Simulation summary

the learned potential PET-MAD, at its own relaxed structure and not DFT's run on tetragonal Pd₃AgGe [#129] finished: V_0 (MLIP-relaxed structure) = 16.21 Å3/atom, MLIP formation energy (MLIP-relaxed structures) = -0.342 eV atom⁻¹, MLIP energy above competing phases (MLIP-relaxed structures) = 22 meV atom⁻¹
the learned potential PET-MAD, at its own relaxed structure and not DFT's run on tetragonal Hf₂C [#129] finished: V_0 (MLIP-relaxed structure) = 15.98 Å3/atom, MLIP formation energy (MLIP-relaxed structures) = -0.704 eV atom⁻¹, MLIP energy above competing phases (MLIP-relaxed structures) = 56 meV atom⁻¹